[DFT-PBEsol] Rb2Al2As2O (C2/m): optical extinction coefficient at a wavelength of 193 nm = 2.034
[DFT-r2SCAN] tungsten molybdenum rhenium sulfide WMo2ReS8, two-dimensional (2D) nanosheet, -1% uniaxial strain along the shortest lattice vector: DOS near EF (about ±0.2 eV) = 0.319 states/eV per atom, strain energy = 1.201 meV/atom, uniaxial membrane stress (negative in compression) = -1.025 N/m
[r2SCAN+rVV10] SbI3/TiNBr vdW heterojunction: binding energy between the layers = 9.59 meV/Å², separation between the two sheets = 3.64 Å, interface dipole energy = -0.00556 eV
[DFT-r2SCAN] Y3Co3Ga8 intermetallic (Immm): intermediate-to-maximum principal plasma frequency ratio = 0.65, flat-surface solar absorptance = 45 %, light transmittance τv of a layer of thickness 200 nm under daylight illumination = 0.00 %, −Re(ε)/Im(ε) at a wavelength of 555 nm = 0.00, R(555 nm) = 53 %, polarization contrast in reflectance at 555 nm = 5 points
[HSE06+SOC] BaCdPF (P4/nmm): σ/τ at zero doping and T = 900 K = 8.8e-05 ×10¹⁸ per Ω m s
[DFT-r2SCAN] yttrium aluminum oxide Y3AlO6 (Cmc2_1) (remark: signs depend on the cell's orientation): second harmonic generation (SHG) coefficient d33 = -1.13 pm/V, second harmonic generation (SHG) coefficient d31 = 0.73 pm/V, second harmonic generation (SHG) coefficient d32 = 0.40 pm/V
[r2SCAN+rVV10] CsRb2TlCl4 (P2/m): per-atom electron population of the occupied Tl(6p) states = 0.7, per-atom electron population of the occupied Cl(3p) states = 5.7, barycentre of the filled part of the Cl 3p band referenced to the valence band edge Ev = -1.05 eV
[PET-MAD-S 1.6 (machine-learned potential)] KSbSe2 (C2/c): lowest ω_opt(Γ) (< 0 if imaginary) = 34.61 cm⁻¹, mean κ_lat (T = 300 K) = 0.830 W m⁻¹ K⁻¹, orientation-averaged phonon thermal conductivity at 300 K for isotopically pure material = 0.835 W m⁻¹ K⁻¹
[DFT-r2SCAN] zirconium nickel nitride Zr6Ni2N (C2/m): resistivity × MFP, worst axis = 29.7 ×10⁻¹⁶ Ω m²
[DFT-PBEsol] lanthanum ruthenium telluride La2RuTe (R-3m): lowest ω_opt(Γ) (< 0 if imaginary) = -89.96 cm⁻¹
[r2SCAN+U] lanthanum bismuth manganese oxide LaBi3Mn8O20 (Pm): C46 = 0.2 GPa
[r2SCAN+rVV10] fcc Au (110)/monoclinic BiScO3 (010): closest atomic contact across the interface = 2.12 Å